Calculated properties

When Mg6PdSn in P4/mmm is calculated with r2SCAN, the formation energy relative to the convex hull is 80 meV per atom, the cohesive energy per atom is 2.44 eV per atom, the D(EF) is 0.32 per eV per atom, the bare linear specific-heat coefficient γb is 6.00 mJ/(mol K²), the density is 3.83 g/cm^3 and the formation energy E_f calculated with spin–orbit coupling (SOC) is -0.233 eV per atom.
We ran r2SCAN on BaCuGaPd in R3m and found that its formation energy relative to the convex hull is 48 meV per atom, its cohesive energy per atom is 3.70 eV per atom, its D(EF) is 0.63 per eV per atom, its bare linear specific-heat coefficient γb is 5.92 mJ/(mol K²) and its density is 6.70 g/cm^3.
When As2CaZr in R3m is calculated with r2SCAN, the formation energy relative to the convex hull is 87 meV per atom, the cohesive energy per atom is 4.70 eV per atom, the D(EF) is 0.17 per eV per atom, the bare linear specific-heat coefficient γb is 1.60 mJ/(mol K²) and the density is 4.96 g/cm^3.
We ran PBEsol+DMFT on Al2PtRu in Fm-3m and found that its coefficient of the T-linear term in the electronic heat capacity is 2.632 mJ/(mol K²).
We ran PBEsol+DMFT on Co2GeIrNi3Si5 in Pmm2 and found that its coefficient of the T-linear term in the electronic heat capacity is 26.92 mJ/(mol K²).
Experiment gives Pt0.5Ni0.5 (alloy, disordered fcc, Fm-3m) a Sommerfeld coefficient of 12.81 mJ/(mol K²) (polycrystal, disordered, low-temperature specific heat). When PtNi in P213 is calculated with PBEsol+DMFT, the coefficient of the T-linear term in the electronic heat capacity is 21.02 mJ/(mol K²).
When IrSi3Y3 in C2/m is calculated with r2SCAN, the formation energy relative to the convex hull is 0.0 meV per atom, the cohesive energy per atom is 5.79 eV per atom, the D(EF) is 0.49 per eV per atom, the bare linear specific-heat coefficient γb is 7.98 mJ/(mol K²), the density is 6.38 g/cm^3 and the formation energy E_f calculated with spin–orbit coupling (SOC) is -1.001 eV per atom.
When Al3CoGe2Mg3 in P-62m is calculated with r2SCAN, the formation energy relative to the convex hull is 125 meV per atom, the cohesive energy per atom is 3.37 eV per atom, the D(EF) is 0.22 per eV per atom, the bare linear specific-heat coefficient γb is 4.59 mJ/(mol K²) and the density is 3.96 g/cm^3.
When Ag2S4SnY in P2/m is calculated with r2SCAN, the formation energy relative to the convex hull is 45 meV per atom, the cohesive energy per atom is 4.04 eV per atom, the D(EF) is 0.16 per eV per atom, the bare linear specific-heat coefficient γb is 3.04 mJ/(mol K²), the density is 5.45 g/cm^3 and the formation energy E_f calculated with spin–orbit coupling (SOC) is -0.918 eV per atom.
When perovskite-type BInSc3 is calculated with PET-OMAD-S (machine-learned potential), the mean linear expansion coefficient α at room temperature is 6.361 10⁻⁶/K, the Grüneisen coefficient at a temperature of 300 K is 0.766, the CP(T = 300 K) is 112.70 J/(mol K) and the entropy at 298.15 K is 157.60 J/(mol K).
We ran r2SCAN on Ag6Al in R-3 and found that its formation energy relative to the convex hull is 24 meV per atom, its cohesive energy per atom is 2.99 eV per atom, its D(EF) is 0.27 per eV per atom, its bare linear specific-heat coefficient γb is 4.48 mJ/(mol K²) and its density is 9.44 g/cm^3.
When NbW2Al in P4/mmm (P4/mmm order with 33% unlike pairs) is calculated with PBEsol+DMFT, the coefficient of the T-linear term in the electronic heat capacity is 8.040 mJ/(mol K²).
We ran PBEsol+DMFT on Al9Mo2W in Fmmm and found that its coefficient of the T-linear term in the electronic heat capacity is 15.29 mJ/(mol K²).
When ScCo2Pb in Fm-3m is calculated with PBEsol+DMFT, the coefficient of the T-linear term in the electronic heat capacity is 40.60 mJ/(mol K²).
When DyCo2Ge2 in I4/mmm is calculated with r2SCAN, the lattice vibrational entropy at 50 K is 14.5 J/(mol K), the lattice vibrational entropy at 100 K is 50.5 J/(mol K), the lattice vibrational entropy at 200 K is 114.0 J/(mol K), the lattice vibrational entropy at 298 K is 158.5 J/(mol K), the lattice vibrational entropy at 600 K is 242.0 J/(mol K) and the lattice vibrational entropy at 1000 K is 305.0 J/(mol K).
When PtSc2Si3 in Fmmm is calculated with r²SCAN, quasi-harmonic to first order, at constant pressure, with the electrons' part, if any, the heat capacity at constant pressure at room temperature (r2SCAN) is 135.6 J/(mol K).
We ran r2SCAN on FeMgRh14 in P4/mmm and found that its formation energy relative to the convex hull is 30 meV per atom, its cohesive energy per atom is 5.24 eV per atom, its D(EF) is 1.05 per eV per atom, its bare linear specific-heat coefficient γb is 39.5 mJ/(mol K²) and its density is 11.46 g/cm^3.
When GaPPd5 in P4/mmm is calculated with PBEsol+DMFT, the coefficient of the T-linear term in the electronic heat capacity is 2.149 mJ/(mol K²).
When a (001)-oriented film of Ga5Ir6Ni (approximately 13 Å thick, {110} in cubic notation, with indium replacing the outermost gallium) is calculated with PBEsol+DMFT, the coefficient of the T-linear term in the electronic heat capacity is 23.14 mJ/(mol K²).
We ran PBEsol+DMFT on CoCr3Nb2 in R-3m and found that its coefficient of the T-linear term in the electronic heat capacity is 32.064 mJ/(mol K²).
We ran PBEsol+DMFT on AlNb6Sn in Pm-3 and found that its coefficient of the T-linear term in the electronic heat capacity is 35.696 mJ/(mol K²).
When O4Rb3Ta in Pnma is calculated with r2SCAN, the CV at 50 K is 76.8 J/(mol K), the CV at 100 K is 120.0 J/(mol K), the CV at 200 K is 153.6 J/(mol K), the CV at 298 K is 169.6 J/(mol K), the CV at 600 K is 189.6 J/(mol K) and the CV at 1000 K is 195.2 J/(mol K).
We ran r²SCAN+rVV10 on amorphous Hf40La25Ta23Sr12 oxide (remark: a learned potential made the glass) and found that its lattice vibrational entropy at room temperature is 2.71 k_B per atom and its zero point energy EZP is 62.8 meV per atom.
We ran PBEsol+DMFT on MoSe6SnZr in P3m1 and found that its coefficient of the T-linear term in the electronic heat capacity is 5.553 mJ/(mol K²).
When Sc4AgAu2Zn in R-3m is calculated with r2SCAN, the formation energy relative to the convex hull is 13 meV per atom, the cohesive energy per atom is 4.02 eV per atom, the D(EF) is 0.62 per eV per atom, the bare linear specific-heat coefficient γb is 11.76 mJ/(mol K²), the density is 8.06 g/cm^3 and the formation energy E_f calculated with spin–orbit coupling (SOC) is -0.632 eV per atom.
We ran r2SCAN on CuZn3Al12 in P4/mmm and found that its formation energy relative to the convex hull is 63 meV per atom, its cohesive energy per atom is 3.19 eV per atom, its D(EF) is 0.36 per eV per atom, its bare linear specific-heat coefficient γb is 13.6 mJ/(mol K²) and its density is 3.93 g/cm^3.
When ZrAgSn2 in P4/nmm is calculated with r2SCAN, the formation energy relative to the convex hull is 18 meV per atom, the cohesive energy per atom is 4.08 eV per atom, the D(EF) is 0.47 per eV per atom, the bare linear specific-heat coefficient γb is 4.44 mJ/(mol K²), the density is 8.40 g/cm^3 and the formation energy E_f calculated with spin–orbit coupling (SOC) is -0.308 eV per atom.
We ran PBEsol+DMFT on Cr3In4Mn4Mo4W in P-43m and found that its coefficient of the T-linear term in the electronic heat capacity is 168.0 mJ/(mol K²).
We ran r2SCAN on Fe5Ni4 in I4/mmm and found that its formation energy relative to the convex hull is 68 meV per atom, its cohesive energy per atom is 4.69 eV per atom, its D(EF) is 0.75 per eV per atom, its bare linear specific-heat coefficient γb is 15.84 mJ/(mol K²) and its density is 8.38 g/cm^3.
When Ga3S6Sc in P-31c is calculated with r²SCAN, quasi-harmonic to first order, at constant pressure, with the electrons' part, if any, the heat capacity at constant pressure at room temperature (r2SCAN) is 224 J/(mol K).
When CoSi2WZr in I-4m2 is calculated with PBEsol+DMFT, the coefficient of the T-linear term in the electronic heat capacity is 23.740 mJ/(mol K²).
We ran r2SCAN on Ge2LaRhSi in I4mm and found that its formation energy relative to the convex hull is 13 meV per atom, its cohesive energy per atom is 5.17 eV per atom, its D(EF) is 0.33 per eV per atom, its bare linear specific-heat coefficient γb is 3.90 mJ/(mol K²) and its density is 7.18 g/cm^3.